First-principles data

[r2SCAN+SOC] VMo₅ (Cmmm): volume of the unit cell (Z = 2) = 182.7 Å³